With DFT-r2SCAN, we obtain for Mo3Mn8Ir [P3m1] a density of 9.65 g/cm³. With DFT-r2SCAN, we obtain for Sr2CaF6 [Immm] a density of 3.99 g/cm³, an energy above competing phases of 12 meV/atom and a cohesive energy of 5.45 eV/atom. Calculations on Nb2Fe3Al [P6_3/mmc] with DFT-r2SCAN yield a density of 7.58 g/cm³, an energy above competing phases of -28 meV/atom, a cohesive energy of 5.28 eV/atom and a states at Fermi level of 0.86 per eV per atom. Calculations on Al6AsN5 [P31m] with DFT-r2SCAN yield a density of 3.573 g/cm³, a mean distance to the nearest neighbour of 1.936 Å, a lattice constant a of 5.634 Å, a lattice constant c of 5.188 Å, a mean distance from N to its 4 nearest neighbours of 1.921 Å and a mean distance from As to its 4 nearest neighbours of 2.360 Å.